## Sn2ZrHfO6 (Pmm2)
LAK results
volume of the conventional unit cell: 147.2 Å³
number of formula units Z: 1

## MgRhZnGa (F-43m, no. 216)
PBEsol results
cell volume: 232.0 Å³
number of atoms in the cell: 16

## C20H14O10Zn (P-1)
r2SCAN+rVV10 results
conventional cell volume (45 atoms): 412.6 Å³
volume per atom: 9.170 Å³

## bcc tungsten
PBEsol+SOC results
volume of the conventional unit cell: 31.42 Å³
number of atoms in the cell: 2

## Ba₂UP₂O₁₀ (C2/m, no. 12)
LDA+U results
conventional cell volume: 442.4 Å³
number of atoms in the cell: 30

## HfSiO₄ (hafnium silicate) (P-42₁m, no. 113)
PET-OMAD-S (machine-learned potential) results
unit cell volume: 120.0 Å³
number of atoms in the cell: 12

## SbGa7PAs7 (Cm)
PBE results
cell volume: 772.3 Å³
number of formula units Z: 2

## AcZnAsO (P4/nmm, no. 129)
HSE06 results
unit cell volume: 163.4 Å³
number of atoms in the cell: 8

## Pd7Pb (Fm-3m)
mBEEF results
unit cell volume: 500.7 Å³
number of formula units Z: 4

## alpha′-NaV₂O₅
r2SCAN results
unit cell volume (Z = 2): 194.7 Å³

## Th3RhIr2P3 (P63/mmc)
r2SCAN results
unit-cell volume: 357.7 Å³
number of atoms in the cell: 18

## ZrNbSe₄ (P2/m, no. 10)
rVV10 results
conventional cell volume (6 atoms): 145.0 Å³